Computed values

Q: What does r2SCAN+rVV10 give for orthorhombic Au2AgCs2 [Cmce, orthorhombic]?
A: The volume of the conventional unit cell is 625.8 Å³ and the number of formula units Z is 4.

Task: estimate the DFT-PBEsol result for monoclinic VTaH [Cm, monoclinic].
Answer: volume of the conventional unit cell 66.22 Å³ and number of formula units Z 2

Q: What does DFT-PBEsol give for trigonal InCuAgCo [P3m1, trigonal]?
A: The volume of the conventional unit cell is 195.5 Å³ and the number of atoms in the cell is 12.

Task: estimate the r2SCAN+rVV10 result for La2SnBi5 [Cmmm].
Answer: volume of the conventional unit cell 484.3 Å³ and number of formula units Z 2